Task: estimate the AMSET without the carriers' screening of phonons (r2SCAN's bands fitted to HSE06's, with spin-orbit coupling) result for GaAsSe4 (I-4, no. 82) (temperature: 900, bands: hse06, carriers: electrons, doping: 19).
Answer: electron mobility at 900 K (AMSET) 12 cm²/(V s), AMSET electron mobility along the second-best axis at 900 K 11 cm²/(V s), POP share of the total electron scattering rate at 900 K (pure crystal) 99 %, polar optical phonon scattering rate of electrons in the pure crystal at 900 K 226.7 per ps, electron mobility at n = 10¹⁹ cm⁻³ and 900 K (AMSET) 11 cm²/(V s) and electrical conductivity at an electron concentration of 10¹⁹ cm⁻³ and 900 K (AMSET) 18 S/cm

Q: What does AMSET without the carriers' screening of phonons (r2SCAN's bands fitted to HSE06's, with spin-orbit coupling) give for Nb2Co2InBi (I-42d, no. 122) (temperature: 900, bands: hse06, carriers: electrons, doping: 19)?
A: The electron mobility at 900 K (AMSET) is 18 cm²/(V s), the AMSET electron mobility along the second-best axis at 900 K is 18 cm²/(V s), the POP share of the total electron scattering rate at 900 K (pure crystal) is 92 %, the polar optical phonon scattering rate of electrons in the pure crystal at 900 K is 76.0 per ps, the electron mobility at n = 10¹⁹ cm⁻³ and 900 K (AMSET) is 17 cm²/(V s) and the electrical conductivity at an electron concentration of 10¹⁹ cm⁻³ and 900 K (AMSET) is 28 S/cm.

Q: What does AMSET without the carriers' screening of phonons (r2SCAN's bands fitted to HSE06's, with spin-orbit coupling) give for Y2ScN3 (P-3m1, no. 164)?
A: The electron mobility at 900 K (AMSET) is 39 cm²/(V s), the AMSET-calculated power factor (PF) at 900 K, maximised over electron concentration is 21.5 μW/(cm K²), the n-type Seebeck coefficient S (10¹⁹ cm⁻³, 900 K, AMSET) is -362 uV/K, the zT_max (n-type, 900 K, assumed κ_lat) is 0.95, the AMSET electron mobility along the second-best axis at 900 K is 39 cm²/(V s) and the polar optical phonon scattering rate of electrons in the pure crystal at 900 K is 163.8 per ps.

Task: estimate the AMSET without the carriers' screening of phonons (r2SCAN's bands fitted to HSE06's, with spin-orbit coupling) result for Li2CdO2 (P-3m1, no. 164).
Answer: electron mobility at 900 K (AMSET) 8 cm²/(V s), AMSET-calculated power factor (PF) at 900 K, maximised over electron concentration 2.3 μW/(cm K²), n-type Seebeck coefficient S (10¹⁹ cm⁻³, 900 K, AMSET) -309 uV/K, zT_max (n-type, 900 K, assumed κ_lat) 0.17, AMSET electron mobility along the second-best axis at 900 K 9 cm²/(V s) and polar optical phonon scattering rate of electrons in the pure crystal at 900 K 446.0 per ps